Calculated properties

Calculations on CrKP2S4Se3 (space group C2) with r2SCAN+rVV10 yield a hull distance of 5 meV per atom, a cohesive energy per atom of 3.55 eV atom⁻¹ and a mass per unit volume of 3.12 g/cm³.